At the HSE06 level, C18H12N2O6 (space group P-1) shows a calculated VBM–CBM gap of 2.99 eV.
According to PBEsol, Cr4Ga (space group I4/m) has a heat of formation of -0.02 eV atom⁻¹.
According to HSE06, Ge on Si's site next to Mg on Si's site in β-Si3N4 (space group P63/m) has a binding energy (> 0 is attractive) for (Ge_Si–Mg_Si) (q = 0) from Ge_Si (q = 0) + Mg_Si (q = 0) of 0.11 eV and a binding energy (> 0 is attractive) for (Ge_Si–Mg_Si) (q = -1) from Ge_Si (q = 0) + Mg_Si (q = -1) of 0.00 eV.
At the r2SCAN level, La₆Rh₃Te (space group P2₁/m, no. 11) shows a calculated SOC-corrected band gap of 0.00 eV.
According to r2SCAN, MgZnO2 (space group Pmc21) has a temperature derivative of the valence band maximum energy at room temperature without thermal expansion of 0.27 meV/K, a zero-point renormalization of the valence band maximum at fixed lattice parameters of 248 meV and a VB edge energy shift ΔE_v at room temperature excluding lattice expansion of 295 meV.
According to r2SCAN, Y₂CoRh (space group Amm2, no. 38) has a volume of 21.2 Å3/atom.
At the HSE06 level, F on the Te site in ZnTe (space group P6₃mc, no. 186) (site 2b at 1/3 2/3 0.84) shows a (+/-) charge transition level above the VBM of 1.38 eV and a (+/-) charge transition level below the CBM of 0.95 eV.
At the Boltzmann equation in r2SCAN+rVV10 level, Cs4TlInSb4 (space group Pnma) (temperature: 300) shows an average κ_lat (r2SCAN+vdW, 300 K) of 0.27 W/m·K, a lattice thermal conductivity along the least conductive direction at room temperature (BTE, r2SCAN) of 0.23 W/m·K, a max-to-min anisotropy ratio of the phonon thermal conductivity at room temperature from r²SCAN BTE calculations of 1.27, an average phonon linewidth-to-frequency ratio at room temperature from the Boltzmann transport equation with r2SCAN of 3.73 % and a fraction of the phonon thermal conductivity carried by interband tunneling at room temperature (r2SCAN BTE) of 33.06 %.
According to r2SCAN, LaAu3Ge2 (space group C2/m) has a N(E_F) with SOC of 0.29 per eV per atom.
According to r2SCAN, Ta₂Fe₃Al (space group P6₃/mmc, no. 194) has a d_NN(Fe–Fe) of 2.35 Å, a shortest Fe–Al bond length of 2.48 Å and a shortest Ta–Al bond length of 2.85 Å.
According to r2SCAN with HSE06 band edges, an O-site vacancy in Na₅Nd₄Si₄O₁₆F (space group I-4, no. 82) (site 8g at 0.05 0.18 0.22) (remark: further charges may be stable) has an emission linewidth at room temperature for hole capture by the 0 charge state of 0.76 eV.
According to r2SCAN+rVV10, 1L SnSe₂ supported on Mo (110) (remark: the sheet didn't stay whole) has a rigid work of separation of 6.20 J/m2, an interlayer spacing at the contact of 1.95 Å, a WF of the contact of 4.68 eV and an E_vac(with sheet) − E_vac(without sheet) of 0.831 eV.
According to r2SCAN, Ti₅Sn₃O (space group P6₃/mcm, no. 193) has a G of 69.6 GPa, an E-modulus of 177 GPa, a negative ratio of transverse to axial strain of 0.27, a density of 6.78 g/cm³, a bulk modulus (K) of 129 GPa and a universal anisotropic index of 0.05.
According to r2SCAN, SrRhAs (space group I41md) has a zz component of the As electric-field-gradient tensor in its principal axis system of -1.73 ×10²¹ V/m², an EFG asymmetry parameter η at the As site of 0.33, an As quadrupolar coupling constant C_Q (absolute value) of 13.0 MHz and a maximum arsenic nuclear quadrupole resonance (NQR) frequency of 6.61 MHz.
According to r2SCAN, Ti4Mn2N (space group Fd-3m) has a shortest Ti–N bond length of 2.14 Å and a shortest Ti–Mn bond length of 2.49 Å.
According to r2SCAN+rVV10, Cmcm InBr(010) on Pm-3m BaSnO3(100) has an ideal work of separation (W_sep) of 0.818 J/m2, a shortest film–substrate distance of 2.15 Å and a dipole potential step across the interface of -0.183 eV.